Hf$_2$PdAl$_3$ (P6$_3$/mmc, No. 194)
functional: r2SCAN
CIELAB lightness L*: 77
CIELAB a*: -2
b* value: 5
CIELAB chroma C*: 5

luzonite-type InGa$_3$N$_4$, at 300 K
functional: r2SCAN
cubic anharmonic force as a percentage of the harmonic force at classical thermal displacements: 14
% of heat-carrying phonon scattering from 4ph processes: 5
percentage contribution of tunneling to thermal conductivity: 0.00

melt-quenched amorphous tin gallium oxide (Ga/(Sn+Ga) = 0.3)
functional: r2SCAN+rVV10
remark: a learned potential made the glass
material density: 6.225 g/cm^3
modulus of elasticity in tension: 119.122 GPa
mean cationic coordination number ⟨CN⟩: 5.522
mean bond length ⟨d⟩: 2.024 angstrom
formation energy: -1.798 eV/atom

K$_2$Y$_2$Sb$_2$S$_9$ (Pba2, No. 32)
functional: r2SCAN
EFG V$_{zz}$ (Sb): -16.4 ×10²¹ V/m²
η$_Q$(Sb): 0.35
absolute value of eQV_zz/h at the antimony nucleus: 215 MHz
Sb NQR frequency ν$_{NQR}$ (highest line): 63.1 MHz

monoclinic K₂Cu₂USe₄ (C2/m)
functional: r2SCAN+rVV10
formation energy relative to the convex hull: 0.0 meV/atom
cohesive energy: 4.16 eV/atom
D$_{calc}$: 5.71 g/cm^3
ΔE$_f$ with SOC: -1.168 eV/atom

Sr$_2$CdO$_3$ (Immm, No. 71)
functional: PBEsol
lowest Γ-point phonon frequency excluding acoustic modes (imaginary reported as negative): 70.48 cm-1
relative permittivity ε$_r$ (electronic contribution, averaged over directions): 4.651
orientationally averaged refractive index in the long-wavelength limit: 2.157

Ti$_4$P$_5$ (I4/m, No. 87)
functional: PET-OMat-S (machine-learned potential)
Voigt–Reuss–Hill shear modulus: 59.22 GPa
VRH-averaged elastic modulus E: 148.5 GPa
elastic stiffness constant C$_{11}$: 199.7 GPa
elastic stiffness constant C$_{12}$: 52.10 GPa
elastic stiffness constant C$_{13}$: 30.62 GPa
elastic stiffness constant C$_{33}$: 285.8 GPa

YS$_2$ (P2$_1$/c, No. 14), temperature: 300
functional: Boltzmann equation in the hybrid HSE06
orientation-averaged phonon thermal conductivity at 300 K calculated with the HSE06 hybrid functional: 2.83 W/m-K
lattice thermal conductivity along the least conductive direction at 300 K (BTE, HSE06): 2.68 W/m-K
HSE06 Boltzmann-transport lattice thermal conductivity anisotropy (highest/lowest direction) at 300 K: 1.12
average fractional linewidth Γ/ω at T = 300 K from the HSE06 phonon BTE: 1.79 %
relative coherence contribution to the lattice thermal conductivity at 300 K (BTE, HSE06): 7.98 %

Co$_{25}$Si$_9$ (P$\bar{3}$, No. 147)
functional: r2SCAN
Co–Si nearest-neighbor distance: 2.24 angstrom
distance between nearest cobalt atoms: 2.35 angstrom

RbNaAgBi (P2$_1$/m, No. 11)
functional: r2SCAN+rVV10
number of electrons in occupied 6p states per Bi atom: 4.4
occupied Bi 6p band center relative to the valence band maximum: -1.13 eV

Ba7Nb4MoO20 (P3m1)
functional: HSE06
computed minimum vertical gap between the valence and conduction bands: 4.05 eV
computed E$_{gap}$ with SO coupling: 4.01 eV

FeCo2B (Pnma), at 600 K
functional: r2SCAN
phonon frequency at which cumulative κ$_{lat}$ reaches 50% of the total: 98 cm-1
phonon frequency at which cumulative κ$_{lat}$ reaches 90% of the total: 210 cm-1

IrAgCu$_2$ (P4/mmm, No. 123)
functional: LDA
elastic stiffness constant C$_{13}$: 204.5 GPa
elastic stiffness constant C$_{33}$: 215.6 GPa
elastic stiffness constant C$_{44}$: 125.3 GPa
isotropic Poisson ratio (VRH): 0.371
longitudinal wave velocity of the polycrystalline aggregate: 4.648 km s⁻¹
transverse elastic wave velocity in the polycrystal: 2.102 km s⁻¹

Cu2BeSnSe4 (I-4), Sb on Sn's site
functional: r2SCAN with HSE06 band edges
(0/+) charge transition level above the VBM: 0.64 eV
(0/+) charge transition level below the CBM: 0.56 eV
(-/0) charge transition level above the VBM: 1.11 eV
(-/0) charge transition level below the CBM: 0.09 eV

Mg$_6$MnSe$_8$ (Fm$\bar{3}$m, No. 225)
functional: r2SCAN
average partial charge on magnesium by Bader partitioning: 1.69 e
average partial charge on manganese by Bader partitioning: 1.21 e
average partial charge on selenium by Bader partitioning: -1.42 e

BaMg$_2$Ga$_4$Al (R$\bar{3}$m, No. 166)
functional: r2SCAN
reflectivity for light of wavelength 450 nm: 73 %
reflectivity for light of wavelength 550 nm: 74 %
reflectivity for light of wavelength 633 nm: 72 %
reflectivity for light of wavelength 650 nm: 72 %

Sc$_2$Rh$_3$In$_2$ (R$\bar{3}$m, No. 166)
functional: r2SCAN
bulk elastic modulus: 127 GPa

LaY$_2$Se$_3$ (P$\bar{3}$m1, No. 164)
functional: r2SCAN+rVV10
Y–Se nearest-neighbor distance: 2.85 angstrom
La–Se nearest-neighbor distance: 3.03 angstrom

Cs$_2$GeH$_4$ (P2$_1$/m, No. 11)
functional: r2SCAN+rVV10
number of electrons in occupied 1s states per H atom: 1.3
occupied H 1s band center relative to the valence band maximum: -3.00 eV

SrCu$_2$GeSb$_2$ (P$\bar{3}$m1, No. 164), +2% biaxial strain in the (0001) plane
functional: r2SCAN
volume: 23.1 A^3/atom

(100) CsCl-type IrGa surface (Pm$\bar{3}$m, No. 221), outermost layer a half layer of Ga, subsurface Ir
functional: r2SCAN
direction-averaged surface stress (tensile positive): 3.0 N/m

Al$_4$Si (I4/mmm, No. 139)
functional: vdW-DF-cx
computed VBM–CBM gap: 0.00 eV

YHfPt$_4$Ga$_2$ (P$\bar{6}$m2, No. 187)
functional: r2SCAN
average partial charge on yttrium by Bader partitioning: 1.83 e
average partial charge on hafnium by Bader partitioning: 1.97 e
average partial charge on platinum by Bader partitioning: -1.25 e
average partial charge on gallium by Bader partitioning: 0.59 e

YTiSbO6 (P-31c), at 300 K
functional: r2SCAN
cubic anharmonic force as a percentage of the harmonic force at classical thermal displacements: 14
% of heat-carrying phonon scattering from 4ph processes: 3
percentage contribution of tunneling to thermal conductivity: 5

Ag$_4$CdGe$_2$S$_7$ (Cc, No. 9), n-type carriers
functional: r2SCAN + spin-orbit coupling
(PF/τ)_max (300 K): 1.7 ×10¹⁰ W/(m K² s)
(PF/τ)_max (600 K): 4.5 ×10¹⁰ W/(m K² s)
(PF/τ)_max (900 K): 7.7 ×10¹⁰ W/(m K² s)

BiMn2O5 (Pbam), at 300 K
functional: r2SCAN+U
50% thermal conductivity accumulation frequency at 100 nm grain size: 73 cm-1
90% thermal conductivity accumulation frequency at 100 nm grain size: 322 cm-1

vacancy-ordered double perovskite Rb$_2$ZrCl$_6$
functional: r2SCAN
E$_{form}$: -2.29 eV/atom

melt-quenched amorphous (In$_{0.75}$Ga$_{0.25}$)$_2$O$_3$
functional: r2SCAN+rVV10
remark: a learned potential made the glass
harmonic specific heat at 500 K: 0.443 kJ/(kg K)
harmonic specific heat at 600 K: 0.456 kJ/(kg K)

Ag$_2$Al$_2$SeS$_3$ (C2/m, No. 12)
functional: vdW-DF3-opt2
computed minimum vertical band gap: 2.663 eV

anti-CdI2-type Ti$_2$O (P$\bar{3}$m1, No. 164), at 600 K
functional: r2SCAN
heat-carrier mean free path (median): 19 nm
v$_{median}$ of heat-carrying phonons: 4.0 km s⁻¹
median lifetime of the phonons responsible for heat conduction: 4.5 ps

BaFeRhP$_2$ (I$\bar{4}$m2, No. 119), +1% uniaxial strain along [001]
functional: r2SCAN
volume: 19.0 A^3/atom

SrSnSi$_3$O$_9$ (P$\bar{6}$c2, No. 188), vacant Si site (VSi)
functional: r2SCAN with HSE06 band edges
(+/2+) charge transition level above the VBM: 1.27 eV
(+/2+) charge transition level below the CBM: 4.46 eV
(0/+) charge transition level above the VBM: 1.62 eV
(0/+) charge transition level below the CBM: 4.11 eV
(-/0) charge transition level above the VBM: 2.67 eV
(-/0) charge transition level below the CBM: 3.06 eV